Ba2ZnSO6 in R-3m / DFT-PBEsol / volume of the unit cell (hexagonal axes): 735.0 Å³ / number of atoms in the cell: 60
MgCu in P4mm / MACE-MPA-0 (machine-learned potential) / volume of the conventional unit cell: 96.66 Å³ / number of atoms in the cell: 6
distorted inverse spinel lithium copper vanadate / revPBE+D3 / volume of the unit cell: 284.8 Å³ / number of atoms in the cell: 28
HfTiNi2Si2 in R3m / DFT-PBEsol / unit-cell volume (hexagonal axes): 267.3 Å³ / number of atoms in the cell: 18 / volume per atom: 14.85 Å³
WCr2B3 in Amm2 / DFT-PBE / volume of the conventional unit cell: 218.8 Å³ / number of atoms in the cell: 24
Pb4C3Ge in P3m1 / rev-vdW-DF2 / cell volume V: 175.6 Å³ / number of atoms in the cell: 8
Zr4CAs4 in I4/mmm / PET-MAD-S 1.6+D3(BJ) (machine-learned potential) / unit-cell volume (18 atoms): 466.0 Å³
Ba2SrAu3Zn6Ga3 in Fmm2 / r2SCAN+D4 / cell volume (Z = 4): 1287 Å³